At the r2SCAN meta-GGA level, intermetallic LaScMg2 [No. 123] shows a Fermi-level density of states of 0.97 per eV per atom.

According to r2SCAN meta-GGA, Ni7SbP2 [I4/mmm] has a Fermi-level density of states of 0.62 per eV per atom.

According to r2SCAN meta-GGA, Hf2Zr4In3N3 (hafnium zirconium indium nitride) [No. 15] has a Fermi-level density of states of 0.38 per eV per atom.

At the r2SCAN meta-GGA level, AsCu2Se4 [No. 111] shows a Fermi-level density of states of 0.76 per eV per atom.

According to r2SCAN meta-GGA, Ca6Ag2S (calcium silver sulfide) [No. 14] has a Fermi-level density of states of 0.70 per eV per atom.

According to r2SCAN meta-GGA, Mo2S3 [P21/m] has a Fermi-level density of states of 0.33 per eV per atom.

According to r2SCAN meta-GGA, Au4Ba2GeSi3 [No. 115] has a Fermi-level density of states of 0.42 per eV per atom.

At the r2SCAN meta-GGA level, RhGaGe [F-43m] shows a Fermi-level density of states of 0.55 per eV per atom.

According to r2SCAN meta-GGA, Ca4In2Al [R-3m] has a Fermi-level density of states of 0.35 per eV per atom.

According to r2SCAN meta-GGA, intermetallic V3RuRh6 [No. 11] has a Fermi-level density of states of 0.73 per eV per atom.

At the r2SCAN meta-GGA level, intermetallic Sr2Rh5Zn5 [No. 47] shows a Fermi-level density of states of 0.41 per eV per atom.

At the r2SCAN meta-GGA level, CrRu4Al3 [P4/mmm] shows a Fermi-level density of states of 0.60 per eV per atom.

According to r2SCAN meta-GGA, intermetallic Cs3KAu3 [No. 12] has a Fermi-level density of states of 0.28 per eV per atom.

At the r2SCAN meta-GGA level, intermetallic NbRhPd2 [No. 123] shows a Fermi-level density of states of 0.28 per eV per atom.

According to r2SCAN meta-GGA, intermetallic MoPt2Ag [No. 123] has a Fermi-level density of states of 0.56 per eV per atom.

According to r2SCAN meta-GGA, UCr6P4 (uranium chromium phosphide) [No. 187] has a Fermi-level density of states of 0.40 per eV per atom.

At the r2SCAN meta-GGA level, intermetallic La2RhPd3Sn4 [No. 115] shows a Fermi-level density of states of 0.60 per eV per atom.

According to r2SCAN meta-GGA, ordered SrGa0.75Al0.25 [No. 25] has a Fermi-level density of states of 0.80 per eV per atom.

At the r2SCAN meta-GGA level, intermetallic ReRh2Pt2 [No. 139] shows a Fermi-level density of states of 0.96 per eV per atom.

At the r2SCAN meta-GGA level, ScRh5Zn4 [P4/mmm] shows a Fermi-level density of states of 0.41 per eV per atom.

At the r2SCAN meta-GGA level, Mn3SnC (manganese tin carbide) [No. 221] shows a Fermi-level density of states of 0.77 per eV per atom.

At the r2SCAN meta-GGA level, Mn4As3P [Pmm2] shows a Fermi-level density of states of 0.41 per eV per atom.

At the r2SCAN+rVV10 level, FeVTe3 [P21/m] shows a Fermi-level density of states of 0.18 per eV per atom.

At the r2SCAN meta-GGA level, intermetallic CrRhPt2 [No. 123] shows a Fermi-level density of states of 1.14 per eV per atom.